Calculated properties

According to DFT-r2SCAN, lithium calcium orthosilicate (Cm, No. 8) has a net magnetic moment of 0.00 μB/formula unit.